{"formula": "In2BPAs2", "sg": "Imm2", "xc": "DFT (PBEsol)", "unit cell volume [Å³]": 260.9, "number of formula units Z": 2, "volume per atom [Å³]": 21.74}
{"formula": "Ga3N2As", "sg": "I-4m2", "xc": "PET-OMAD-S (machine-learned potential)", "unit cell volume (12 atoms) [Å³]": 174.4}